DFT results

r²SCAN+rVV10 predicts that 2H-tungsten disulphide (space group #194) (600 K) has a 3rd-order/2nd-order force ratio in percent for thermal displacements with classical statistics of 16, a four-phonon scattering as a percentage of all scattering of heat-carrying phonons of 11 and an off-diagonal contribution to lattice thermal conductivity in percent of 0.00.

r²SCAN gives Ca3IrO6 (space group P21/c) (at 300 K) a 3rd-order/2nd-order force ratio in percent for thermal displacements with classical statistics of 16, a four-phonon scattering as a percentage of all scattering of heat-carrying phonons of 17 and an off-diagonal contribution to lattice thermal conductivity in percent of 17.

r²SCAN+rVV10 predicts that FeIn2S4 (space group I-42m) (at 300 K) has a 3rd-order/2nd-order force ratio in percent for thermal displacements with classical statistics of 19, a four-phonon scattering as a percentage of all scattering of heat-carrying phonons of 11 and an off-diagonal contribution to lattice thermal conductivity in percent of 1.

r²SCAN+rVV10 predicts that TeSe5 (space group C2) (at 300 K) has a 3rd-order/2nd-order force ratio in percent for thermal displacements with classical statistics of 20, a four-phonon scattering as a percentage of all scattering of heat-carrying phonons of 9 and an off-diagonal contribution to lattice thermal conductivity in percent of 6.

r²SCAN gives CdSiAsP (space group #9) (300 K) a 3rd-order/2nd-order force ratio in percent for thermal displacements with classical statistics of 17, a four-phonon scattering as a percentage of all scattering of heat-carrying phonons of 11 and an off-diagonal contribution to lattice thermal conductivity in percent of 1.

r²SCAN+rVV10 predicts that CuAlCr₄Te₈ (space group #216) (300 K) has a 3rd-order/2nd-order force ratio in percent for thermal displacements with classical statistics of 19, a four-phonon scattering as a percentage of all scattering of heat-carrying phonons of 7 and an off-diagonal contribution to lattice thermal conductivity in percent of 1.

r²SCAN+U predicts that InV(PO₄)₂ (space group #12) (600 K) has a 3rd-order/2nd-order force ratio in percent for thermal displacements with classical statistics of 18, a four-phonon scattering as a percentage of all scattering of heat-carrying phonons of 9 and an off-diagonal contribution to lattice thermal conductivity in percent of 9.

r²SCAN predicts that Sc₆TeO₁₂ (space group #148) (300 K) has a 3rd-order/2nd-order force ratio in percent for thermal displacements with classical statistics of 13, a four-phonon scattering as a percentage of all scattering of heat-carrying phonons of 14 and an off-diagonal contribution to lattice thermal conductivity in percent of 10.

r²SCAN predicts that NaSi₂N₃ (space group #36) (300 K) has a 3rd-order/2nd-order force ratio in percent for thermal displacements with classical statistics of 12, a four-phonon scattering as a percentage of all scattering of heat-carrying phonons of 6 and an off-diagonal contribution to lattice thermal conductivity in percent of 1.

r²SCAN predicts that Cu₂CdGeSeS₃ (space group #8) (300 K) has a 3rd-order/2nd-order force ratio in percent for thermal displacements with classical statistics of 22, a four-phonon scattering as a percentage of all scattering of heat-carrying phonons of 15 and an off-diagonal contribution to lattice thermal conductivity in percent of 3.

r²SCAN+rVV10 predicts that gamma′-gallium(II) selenide (300 K) has a 3rd-order/2nd-order force ratio in percent for thermal displacements with classical statistics of 17, a four-phonon scattering as a percentage of all scattering of heat-carrying phonons of 9 and an off-diagonal contribution to lattice thermal conductivity in percent of 0.00.

r²SCAN+rVV10 predicts that Sr₂SnS₄ (space group #40) (300 K) has a 3rd-order/2nd-order force ratio in percent for thermal displacements with classical statistics of 20, a four-phonon scattering as a percentage of all scattering of heat-carrying phonons of 18 and an off-diagonal contribution to lattice thermal conductivity in percent of 23.

r²SCAN predicts that yttrium disulfide (space group #14) (600 K) has a 3rd-order/2nd-order force ratio in percent for thermal displacements with classical statistics of 22, a four-phonon scattering as a percentage of all scattering of heat-carrying phonons of 11 and an off-diagonal contribution to lattice thermal conductivity in percent of 19.

r²SCAN gives cadmium selenate (space group #31) (300 K) a 3rd-order/2nd-order force ratio in percent for thermal displacements with classical statistics of 15, a four-phonon scattering as a percentage of all scattering of heat-carrying phonons of 18 and an off-diagonal contribution to lattice thermal conductivity in percent of 14.

r²SCAN+rVV10 predicts that ZnSiSb₂ (space group #122) (300 K) has a 3rd-order/2nd-order force ratio in percent for thermal displacements with classical statistics of 17, a four-phonon scattering as a percentage of all scattering of heat-carrying phonons of 15 and an off-diagonal contribution to lattice thermal conductivity in percent of 1.

r²SCAN+rVV10 gives InGaSeS2 (space group Cmc21) (at 300 K) a 3rd-order/2nd-order force ratio in percent for thermal displacements with classical statistics of 18, a four-phonon scattering as a percentage of all scattering of heat-carrying phonons of 6 and an off-diagonal contribution to lattice thermal conductivity in percent of 2.

r²SCAN gives CdGa₄As₄S (space group #160) (300 K) a 3rd-order/2nd-order force ratio in percent for thermal displacements with classical statistics of 17, a four-phonon scattering as a percentage of all scattering of heat-carrying phonons of 12 and an off-diagonal contribution to lattice thermal conductivity in percent of 1.

r²SCAN predicts that CdSbS₂Cl (space group #62) (300 K) has a 3rd-order/2nd-order force ratio in percent for thermal displacements with classical statistics of 19, a four-phonon scattering as a percentage of all scattering of heat-carrying phonons of 17 and an off-diagonal contribution to lattice thermal conductivity in percent of 31.

r²SCAN predicts that La₂SnO₂S₃ (space group #62) (300 K) has a 3rd-order/2nd-order force ratio in percent for thermal displacements with classical statistics of 17, a four-phonon scattering as a percentage of all scattering of heat-carrying phonons of 17 and an off-diagonal contribution to lattice thermal conductivity in percent of 13.

r²SCAN predicts that platinum monosulfide (space group #84) (600 K) has a 3rd-order/2nd-order force ratio in percent for thermal displacements with classical statistics of 18, a four-phonon scattering as a percentage of all scattering of heat-carrying phonons of 25 and an off-diagonal contribution to lattice thermal conductivity in percent of 1.

r²SCAN gives MgPd₂PtO₆ (space group #65) (300 K) a 3rd-order/2nd-order force ratio in percent for thermal displacements with classical statistics of 13, a four-phonon scattering as a percentage of all scattering of heat-carrying phonons of 9 and an off-diagonal contribution to lattice thermal conductivity in percent of 1.

r²SCAN predicts that MgGaAlO₄ (space group #91) (300 K) has a 3rd-order/2nd-order force ratio in percent for thermal displacements with classical statistics of 14, a four-phonon scattering as a percentage of all scattering of heat-carrying phonons of 2 and an off-diagonal contribution to lattice thermal conductivity in percent of 2.

r²SCAN predicts that Ca₂MgAsP (space group #36) (600 K) has a 3rd-order/2nd-order force ratio in percent for thermal displacements with classical statistics of 25, a four-phonon scattering as a percentage of all scattering of heat-carrying phonons of 9 and an off-diagonal contribution to lattice thermal conductivity in percent of 13.

r²SCAN predicts that Cu3In2(PO4)4 (space group P21/c) (at 600 K) has a 3rd-order/2nd-order force ratio in percent for thermal displacements with classical statistics of 19, a four-phonon scattering as a percentage of all scattering of heat-carrying phonons of 13 and an off-diagonal contribution to lattice thermal conductivity in percent of 25.